Calculated properties

Crystal & Symmetry & Method & V_zz at the Cr nucleus [×10²¹ V/m²] & Chromium electric field gradient (EFG) asymmetry parameter & Size of the Cr NMR quadrupolar coupling C_Q [MHz] & Highest pure quadrupole resonance frequency of chromium [MHz] \\
\hline
CrZn7 & #225 & DFT (r2SCAN) & -0.41 & 0.00 & 1.48 & 0.742 \\